Ti on Hf's site next to a vacancy of Hf in HfSiO4 (space group I41/amd) was studied in DFT (r2SCAN) (remark: the host may rearrange around Ti_Hf–v_Hf(+2); the host may rearrange around v_Hf(+2)), where its binding energy (positive if they attract) (Ti_Hf(0) + v_Hf(+2) → Ti_Hf–v_Hf(+2)) equals 0.64 eV.